Simulation summary

r²SCAN gives GdAuCd [P-62m] a net magnetic moment of 7.54 μB per formula unit. r²SCAN gives LiCaAu5 [I-4m2] a net magnetic moment of 0.00 μB per formula unit. r²SCAN gives BaSrCo4O6 [C2/m] (remark: another spin order may be lower) a net magnetic moment of 4.00 μB per formula unit. r²SCAN gives Sr3NiH2O3 [P4/mbm] a net magnetic moment of 0.00 μB per formula unit. r2SCAN+U predicts that Mg3VO4 [I4/mmm] has a net magnetic moment of 0.00 μB per formula unit. r²SCAN gives PuPd8 [I4/mmm] (remark: the magnetic order is undecided) a net magnetic moment of 0.00 μB per formula unit. r²SCAN gives Zr3Ag2Zn2 [I4/mmm] (remark: the magnetic order is undecided) a net magnetic moment of 0.38 μB per formula unit. r²SCAN predicts that ScGaS3 [Cc] has a net magnetic moment of 0.00 μB per formula unit. WC gives MnFeCoNi9 [Amm2] (remark: another spin order may be lower) a net magnetic moment of 13.70 μB per formula unit. r²SCAN gives Hf3Os2Ir [P-3m1] a net magnetic moment of 0.62 μB per formula unit. r2SCAN+rVV10 predicts that KCuCoSe2 [Cccm] has a net magnetic moment of 0.00 μB per formula unit. vdW-DF-cx predicts that InAsTe3 [P2_1/m] has a net magnetic moment of 0.00 μB per formula unit.